DFT results

formula & symmetry & method & cell volume [Å³] & number of formula units Z \\
\hline
Zn2PbO3 & Immm & r2SCAN+D3(BJ) & 148.5 & 2 \\